First-principles data

According to PBEsol+DMFT, SrCa2Cu3O6 (C2/m) has an electronic heat capacity coefficient γ of 11.52 mJ/(mol K²).
At the PBEsol+DMFT level, Pd4InSn2Sb (Pmm2) shows an electronic heat capacity coefficient γ of 7.056 mJ/(mol K²).
According to r2SCAN meta-GGA, tetragonal Fe-Cu-Al compound Fe$_{3}$CuAl$_{4}$ (P4/mmm) has an energy above hull of 44 meV/atom, a cohesive energy of 4.24 eV/atom, a states at Fermi level of 0.47 per eV per atom, an unenhanced Sommerfeld coefficient of 8.96 mJ/(mol K²) and a density of 5.67 g/cm³.
According to r2SCAN meta-GGA, CsCl-type iron rhodium (FeRh) has an energy above hull of 0.0 meV/atom, a cohesive energy of 5.29 eV/atom, a states at Fermi level of 0.86 per eV per atom, an unenhanced Sommerfeld coefficient of 4.04 mJ/(mol K²) and a density of 9.84 g/cm³.